We ran DFT (r2SCAN) on the (112) tetragonal AlCuPt$_2$ surface (#139) (remark: on (112), C next to Pt, O to Al and Cu) and found that its DFT-r2SCAN reaction barrier for CO$_2$ dissociation starting from the free molecule and clean surface is 0.22 eV, its activation barrier E$_a$ for CO$_2$(ads) dissociation calculated with the r2SCAN functional is 0.62 eV and its r2SCAN TS energy for CO$_2$ dissociation relative to the gas-phase molecule and clean surface is 0.22 eV.